{"formula": "orthorhombic WFeCo", "sg": "Imma, #74", "xc": "r2SCAN", "E above hull [meV per atom]": 254, "E_coh [eV atom⁻¹]": 5.68, "density of states at the Fermi level [per eV per atom]": 1.11, "bare Sommerfeld coefficient [mJ/(mol K²)]": 7.86, "calculated density [g/cc]": 13.25, "energy of formation including the spin-orbit interaction [eV atom⁻¹]": 0.115}
{"formula": "TiFeCo2", "sg": "Fm-3m", "xc": "r2SCAN", "E above hull [meV per atom]": 7, "E_coh [eV atom⁻¹]": 5.01, "density of states at the Fermi level [per eV per atom]": 0.46, "bare Sommerfeld coefficient [mJ/(mol K²)]": 4.36, "calculated density [g/cc]": 7.46}
{"formula": "orthorhombic Ca3YS4", "sg": "Pmmm, #47", "xc": "r2SCAN", "E above hull [meV per atom]": 17, "E_coh [eV atom⁻¹]": 5.17, "density of states at the Fermi level [per eV per atom]": 0.25, "bare Sommerfeld coefficient [mJ/(mol K²)]": 4.64, "calculated density [g/cc]": 3.13}
{"formula": "Ni2Pd6Cu3", "sg": "P-1", "xc": "r2SCAN", "E above hull [meV per atom]": 43, "E_coh [eV atom⁻¹]": 4.18, "density of states at the Fermi level [per eV per atom]": 0.58, "bare Sommerfeld coefficient [mJ/(mol K²)]": 15.2, "calculated density [g/cc]": 10.65}
{"formula": "monoclinic Ca2PdSb2", "sg": "C2/m, #12", "xc": "r²SCAN+rVV10", "E above hull [meV per atom]": 54, "E_coh [eV atom⁻¹]": 3.88, "density of states at the Fermi level [per eV per atom]": 0.50, "bare Sommerfeld coefficient [mJ/(mol K²)]": 5.90, "calculated density [g/cc]": 5.62, "energy of formation including the spin-orbit interaction [eV atom⁻¹]": -0.988}
{"formula": "tetragonal TmNi4P2", "sg": "P42/mnm, #136", "xc": "r2SCAN", "E above hull [meV per atom]": 0.0, "density of states at the Fermi level [per eV per atom]": 0.68, "bare Sommerfeld coefficient [mJ/(mol K²)]": 11.20, "calculated density [g/cc]": 8.85}
{"formula": "tetragonal LaCu2GaP", "sg": "I4mm, #107", "xc": "r2SCAN", "E above hull [meV per atom]": 97, "E_coh [eV atom⁻¹]": 4.29, "density of states at the Fermi level [per eV per atom]": 0.27, "bare Sommerfeld coefficient [mJ/(mol K²)]": 3.20, "calculated density [g/cc]": 7.05}
{"formula": "tetragonal SrMgPdSi2", "sg": "I-4m2, #119", "xc": "r2SCAN", "E above hull [meV per atom]": 36, "E_coh [eV atom⁻¹]": 3.97, "density of states at the Fermi level [per eV per atom]": 0.30, "bare Sommerfeld coefficient [mJ/(mol K²)]": 3.50, "calculated density [g/cc]": 4.61}
{"formula": "tetragonal Sr2Pd4AuAs3", "sg": "P-4m2, #115", "xc": "r2SCAN", "E above hull [meV per atom]": 68, "E_coh [eV atom⁻¹]": 3.95, "density of states at the Fermi level [per eV per atom]": 0.43, "bare Sommerfeld coefficient [mJ/(mol K²)]": 10.2, "calculated density [g/cc]": 8.37, "energy of formation including the spin-orbit interaction [eV atom⁻¹]": -0.748}
{"formula": "trigonal EuCd(OH)2Cl2", "sg": "P3m1, #156", "xc": "r2SCAN", "E above hull [meV per atom]": 24, "E_coh [eV atom⁻¹]": 3.79, "density of states at the Fermi level [per eV per atom]": 0.31, "bare Sommerfeld coefficient [mJ/(mol K²)]": 5.92, "calculated density [g/cc]": 4.65}
{"formula": "Ti12Al3Sn", "sg": "Pmmm", "xc": "r2SCAN", "E above hull [meV per atom]": 55, "E_coh [eV atom⁻¹]": 4.64, "density of states at the Fermi level [per eV per atom]": 1.08, "bare Sommerfeld coefficient [mJ/(mol K²)]": 40.6, "calculated density [g/cc]": 4.62, "energy of formation including the spin-orbit interaction [eV atom⁻¹]": -0.253}
{"formula": "PtAg5", "sg": "Cmmm", "xc": "r2SCAN", "E above hull [meV per atom]": 14, "E_coh [eV atom⁻¹]": 3.36, "density of states at the Fermi level [per eV per atom]": 0.24, "bare Sommerfeld coefficient [mJ/(mol K²)]": 3.42, "calculated density [g/cc]": 12.07, "energy of formation including the spin-orbit interaction [eV atom⁻¹]": -0.006}
{"formula": "monoclinic Mg2Ti7O15", "sg": "P21/m, #11", "xc": "r²SCAN+U", "E above hull [meV per atom]": 0.0, "density of states at the Fermi level [per eV per atom]": 0.07, "bare Sommerfeld coefficient [mJ/(mol K²)]": 4.1, "calculated density [g/cc]": 3.75}
{"formula": "orthorhombic LaRu2GaC", "sg": "Cmcm, #63", "xc": "r2SCAN", "E above hull [meV per atom]": 0.0, "E_coh [eV atom⁻¹]": 5.82, "density of states at the Fermi level [per eV per atom]": 0.85, "bare Sommerfeld coefficient [mJ/(mol K²)]": 10.05, "calculated density [g/cc]": 8.39}
{"formula": "tetragonal Mg5Ag4Al4", "sg": "I4/m, #87", "xc": "r2SCAN", "E above hull [meV per atom]": 76, "E_coh [eV atom⁻¹]": 2.72, "density of states at the Fermi level [per eV per atom]": 0.32, "bare Sommerfeld coefficient [mJ/(mol K²)]": 9.8, "calculated density [g/cc]": 4.49}
{"formula": "rhombohedral Zr3Au2Al7", "sg": "R-3m, #166", "xc": "r2SCAN", "E above hull [meV per atom]": 81, "E_coh [eV atom⁻¹]": 4.63, "density of states at the Fermi level [per eV per atom]": 0.31, "bare Sommerfeld coefficient [mJ/(mol K²)]": 8.6, "calculated density [g/cc]": 6.81, "energy of formation including the spin-orbit interaction [eV atom⁻¹]": -0.553}